Calculated properties

| formula | space group | theory | DMFT optical spectral weight below 0.5 eV relative to band theory [%] | visible light transmittance of a 10 nm film (DMFT) [%] | DMFT-calculated solar-weighted absorptance of the optically smooth metal [%] | α(633 nm) from DMFT [per μm] | reflectivity at 633 nm (DMFT) [%] | band gap in the paramagnetic state (DMFT optics) [eV] |
|---|---|---|---|---|---|---|---|---|
| ScTi5N4 | C2/m | r2SCAN+DMFT at 600 K with no U on the anions | 97 | 30.1 | 46 | 59.7 | 52 | 0.0 |
| Sc4TiN5 | I4/mmm | r2SCAN+DMFT at 600 K with no U on the anions | 107 | 67.4 | 64 | 7.5 | 18 | 0.0 |